DFT results

When CrSi2-type TaGe2 is calculated with r2SCAN+rVV10, the ratio of the two largest principal plasma energies (smaller/larger) is 0.96, the solar-weighted absorptance of a planar surface is 45 %, the visible light transmittance of a film 10 nm thick is 12 %, the plasmonic quality factor −ε_1/ε_2 at 1550 nm is 0.00, the reflectivity at 1550 nm is 62 % and the polarization contrast in reflectance at 1550 nm is 4 points.

When Co_In in silver magnesium indium telluride AgMg2InTe4 [I-42m] is calculated with the study of a defect (r2SCAN+rVV10, along one configuration coordinate), the full width at half maximum of the defect emission at 300 K is 0.19 eV.